Formula & Symmetry & System & Method & Remark & Result \\
\hline
Mn$_2$InC & P6$_3$/mmc, No. 194 & - & r2SCAN + spin-orbit coupling & - & magnetic anisotropy constant 1.08 MJ/m³ \\
Ca$_2$Sb$_2$S$_5$ & P2$_1$/c, No. 14 & La substituting for Ca (LaCa), at (0.33, 0.23, 0.17), Wyckoff 4e, for the growth condition that minimizes the defect's E$_f$ & r2SCAN+rVV10 with HSE06 band edges & further charges may be stable & formation energy with Fermi level in mid gap 0.23 eV \\
Ba$_8$Bi$_4$O$_3$ & I4/mmm, No. 139 & - & r2SCAN+rVV10 & - & elastic constant (C11) 61.1 GPa; elastic constant (C12) 35.7 GPa; elastic constant (C13) 18.0 GPa; elastic constant (C33) 50.8 GPa; elastic constant (C44) 10.5 GPa; elastic constant (C66) 28.8 GPa \\
Ga3Al2BAs6 & P3m1 & +1.6% biaxial strain in the (0001) plane & MS2 & - & volume 22.0 Å³ per atom \\
Mn$_2$Co$_3$Si(132) slab & Cmmm, No. 65 & - & r²SCAN & - & surface energy 2.34 J/m² \\
C$_2$H$_8$N$_{10}$O$_2$ & P2$_1$/c, No. 14 & - & HSE & - & calculated band gap 4.29 eV \\
Ca$_7$Ag$_{16}$PtTe$_{16}$ & C2/m, No. 12 & - & HSEsol & - & calculated band gap 0.97 eV \\
CaPb$_4$S$_5$ & I4/m, No. 87 & - & r²SCAN & - & mean electron mass 0.27 electron masses \\
Ag$_4$Au$_2$In & C2/m, No. 12 & - & r²SCAN & - & states at Fermi level with spin-orbit coupling 0.31 per eV per atom \\
Ta$_2$Ga$_2$C(0001) slab & P$\bar{3}$m1, No. 164 & - & r²SCAN & - & surface energy 1.08 J/m² \\
YTi4Co5 & P4/mmm & - & r²SCAN & - & log moment slope with log volume 1.84; hydrostatic bulk modulus 138 GPa \\
WZ InP & - & In self-interstitial (In$_{i}$), at the chemical potential limit most favorable to the defect & r2SCAN+rVV10 with HSE06 band edges & - & formation energy with Fermi level in mid gap 2.24 eV \\
La$_3$ZnO(110) slab & Pm$\bar{3}$m, No. 221 & - & r2SCAN+rVV10 & - & surface energy 1.13 J/m² \\
Pd2CeCaAs2 & Pmma & uniaxial strain ε = -0.8% along [001] & GGA-PBEsol & - & volume 20.2 Å³ per atom \\
Si(SeO$_3$)$_2$ & P2$_1$/c, No. 14 & temperature: 600 K & r²SCAN & - & lattice thermal conductivity (a) 8.1 W/(m K); lattice thermal conductivity (b) 4.1 W/(m K); lattice thermal conductivity (c) 6.4 W/(m K) \\
Sb$_8$S$_9$ & R$\bar{3}$m, No. 166 & uniaxial strain ε = -2.4% along [1$\bar{1}$00] & r2SCAN+D3(BJ) & - & lattice constant c 97.15 Å; density 4.930 g/cm³; mean distance to the nearest neighbour 2.700 Å; shortest distance from S to its first shell of neighbours 2.626 Å; longest distance from S to its first shell of neighbours 2.892 Å; mean transverse strain 0.953 % \\
MgV6O15 & Cm & - & r2SCAN+U & - & field gradient Vzz (Mg) -1.04 ×10²¹ V/m²; field gradient's asymmetry (Mg) 0.71; quadrupole coupling size (Mg) 5.02 MHz; highest NQR line (Mg) 1.39 MHz \\
SrNiPdSn2 & I-4m2 & - & r²SCAN & - & volume 22.8 Å³ per atom \\
K$_2$BiAlTe$_4$ & I$\bar{4}$2m, No. 121 & - & r2SCAN+rVV10 & - & distance to the next valence band 0.69 eV \\
CuMnInSe$_3$ & Cm, No. 8 & - & r2SCAN+rVV10 & - & vibrational free energy (50 K) 25 meV/atom; vibrational free energy (100 K) 20 meV/atom; vibrational free energy (298 K) -40 meV/atom; vibrational free energy (600 K) -191 meV/atom; vibrational free energy (1000 K) -452 meV/atom \\
La$_3$Pt$_6$Ga$_2$ & Im$\bar{3}$m, No. 229 & - & r²SCAN & - & states at the Fermi level per eV per atom of its element (La 5d) 0.76; states at the Fermi level per eV per atom of its element (La 4f) 0.077; states at the Fermi level per eV per atom of its element (Pt 5d) 0.19; states at the Fermi level per eV per atom of its element (Ga 4s) 0.030; states at the Fermi level per eV per atom of its element (Ga 4p) 0.60 \\
La$_4$NiO$_8$ & Cmmm, No. 65 & - & r2SCAN+U+rVV10 & - & density 6.96 g/cm³; energy above competing phases 75 meV/atom \\
Ba$_3$Zn$_2$Ga$_2$ & C2/m, No. 12 & - & r²SCAN & - & bulk modulus 24 GPa \\
filled beta-Mn-type Mo$_3$Pd$_2$N & - & - & r²SCAN & - & states at the Fermi level per eV per atom of its element (Mo 4d) 0.36; states at the Fermi level per eV per atom of its element (Pd 4d) 0.16; states at the Fermi level per eV per atom of its element (N 2p) 0.071 \\